Calculations on amorphous Al76Ti24 oxide with r2SCAN+rVV10 (remark: a learned potential made the glass) yield a vibrational entropy at 300 K of 1.67 k_B per atom and a zero-point energy of 87.0 meV/atom.
With r2SCAN, we obtain for amorphous W59Mo33Ta8 (remark: a learned potential made the glass; some cells are partly ordered) a vibrational entropy at 300 K of 4.40 k_B per atom and a zero-point energy of 27.3 meV/atom.